* Mg15SnSe8S8 (Fmm2): r2SCANh cell volume V (Z = 4) 3183 Å³, volume per atom 24.87 Å³
* NiGeO3 (R32): r2SCAN+rVV10 cell volume V (hexagonal axes) 282.9 Å³, number of formula units Z 6, volume per atom 9.429 Å³
* TiZnGa intermetallic (P6_3/mmc): PET-MAD-S 1.6 (machine-learned potential) cell volume V 91.01 Å³, number of formula units Z 2
* copper zinc oxide CuZn9O10 (P1): r2SCAN+U+rVV10 cell volume V (20 atoms) 233.2 Å³, volume per atom 11.66 Å³
* RuZn3 (I4/mmm): r2SCAN cell volume V 215.0 Å³, number of atoms in the cell 16
* Zn4S3Se (Pm): PBEsol cell volume V 160.1 Å³, number of formula units Z 1
* LuTaN2O (Fmmm): HSE06 cell volume V 480.1 Å³, number of formula units Z 8, volume per atom 12.00 Å³
* Hf2WC3 (I4/mmm): r2SCAN+SOC cell volume V (12 atoms) 139.5 Å³